When Ga$_{2}$S$_{2}$Se$_{2}$Sr (space group Cccm, orthorhombic) (at 300 K) is calculated with r2SCAN+rVV10, the lattice thermal conductivity κ$_{L}$ in the a direction is 4.7 W/mK, the b-axis lattice thermal conductivity is 2.4 W/mK and the phonon thermal conductivity parallel to c is 2.3 W/mK. When As$_{2}$GeO$_{7}$ (space group P-1, triclinic) (at 300 K) is calculated with r²SCAN, the lattice thermal conductivity κ$_{L}$ in the a direction is 9.7 W/mK, the b-axis lattice thermal conductivity is 6.5 W/mK and the phonon thermal conductivity parallel to c is 5.5 W/mK. When copper iron tin sulphide (space group P-42m, tetragonal) (at 300 K) is calculated with r²SCAN, the lattice thermal conductivity κ$_{L}$ in the a direction is 9.4 W/mK, the b-axis lattice thermal conductivity is 9.4 W/mK and the phonon thermal conductivity parallel to c is 9.1 W/mK. When ClH$_{2}$O$_{2}$Tm (space group P2$_{1}$/m, monoclinic) (at 300 K) is calculated with r2SCAN+rVV10, the lattice thermal conductivity is 5.5 W/mK, the isotopically pure κ$_{ph}$ is 5.6 W/mK, the κ$_{L}$ at 100 nm grain size is 3.9 W/mK, the lattice contribution to the thermal diffusivity is 2.3 mm²/s and the isochoric heat capacity per unit volume is 2.43 MJ/(m³ K). When Ba$_{2}$IrO$_{6}$Zn (space group Fm-3m, cubic) (at 300 K) is calculated with r²SCAN, the lattice thermal conductivity is 4.3 W/mK, the isotopically pure κ$_{ph}$ is 4.3 W/mK, the κ$_{L}$ at 100 nm grain size is 3.4 W/mK, the lattice contribution to the thermal diffusivity is 1.7 mm²/s, the isochoric heat capacity per unit volume is 2.60 MJ/(m³ K) and the heat-capacity-weighted anharmonic phonon linewidth as a percentage of frequency is 2.3. We ran r²SCAN on ferroelectric lithium metatantalate (space group R3c, rhombohedral) (at 600 K) and found that its lattice thermal conductivity is 3.4 W/mK, its isotopically pure κ$_{ph}$ is 3.4 W/mK, its κ$_{L}$ at 100 nm grain size is 2.9 W/mK, its lattice contribution to the thermal diffusivity is 0.92 mm²/s, its isochoric heat capacity per unit volume is 3.63 MJ/(m³ K) and its heat-capacity-weighted anharmonic phonon linewidth as a percentage of frequency is 6.9. When Ni$_{2}$O$_{6}$SrTe (space group R3, rhombohedral) (at 300 K) is calculated with r2SCAN+U, the lattice thermal conductivity κ$_{L}$ in the a direction is 4.7 W/mK, the b-axis lattice thermal conductivity is 4.7 W/mK and the phonon thermal conductivity parallel to c is 4.7 W/mK. When gallium antimonate (space group P2$_{1}$/c, monoclinic) (at 300 K) is calculated with r²SCAN, the lattice thermal conductivity κ$_{L}$ in the a direction is 19 W/mK, the b-axis lattice thermal conductivity is 17 W/mK and the phonon thermal conductivity parallel to c is 21 W/mK.